Computed values

| crystal | space group | theory | remark | total magnetic moment [μB/formula unit] |
|---|---|---|---|---|
| SbO(AsO4) | Pnma | r²SCAN+rVV10 | - | 0.00 |
| Ga6S7 | P3m1 | HSE06 hybrid DFT | - | 0.00 |
| VAlB | Cmcm | r2SCAN meta-GGA | the magnetic order is undecided | 0.2 |
| YCrF6 | R-3 | HSE06 hybrid DFT | other calculations of this phase find no net moment | 3.00 |
| ZnFeP2O7 | P1 | GAM | another spin order may be lower | 4.00 |
| Ir6Ge | P6_3/mmc | r2SCAN meta-GGA | - | 0.00 |
| Pt8Ga | I4/mmm | r2SCAN meta-GGA | - | 0.00 |
| ScLaBiFeO6 | R3 | r2SCAN meta-GGA | not the ground state | 5.0 |
| Li2MnF6 | I4_122 | r2SCAN meta-GGA | the magnetic order is undecided | 3.00 |
| K3ScCr2Se6 | C2/m | r2SCAN meta-GGA | - | 6.0 |
| RhIr3PbB4 | P-1 | DFT (PBE) | - | 0.00 |
| Mn3AlO6 | Pna2_1 | r2SCAN meta-GGA | - | 12.0 |
| Ba5Bi2O2 | P4/mmm | r²SCAN+rVV10 | - | 0.00 |
| Ag2ScInS4 | I-4 | r²SCAN+rVV10 | - | 0.00 |
| Fe7Al | I4/mmm | DFT (PBEsol) | - | 14.01 |
| TaV2Sb | P4_2/mmc | r2SCAN meta-GGA | - | 0.00 |
| NiMnCl4 | Fdd2 | r²SCAN+U | - | 0.00 |
| Ba3Fe2O5Te | P4/mmm | r2SCAN meta-GGA | - | 0.00 |
| Ir3RhCo4 | R3m | DFT (PBEsol) | another spin order may be lower | 6.67 |
| CdMn3Se2Te2 | R3m | r²SCAN+rVV10 | not the ground state | 15.00 |
| Sc5Sn3 | I4/mcm | r2SCAN meta-GGA | - | 3.69 |
| Cs2LiMoF6 | Fm-3m | r2SCAN meta-GGA | other calculations of this phase find no net moment | 3.0 |
| CsCaMgBiTe | Pnma | HSE06+D3 | - | 0.00 |
| K6MnO4 | P6_3mc | DFT (PBEsol) | another spin order may be lower | 5.00 |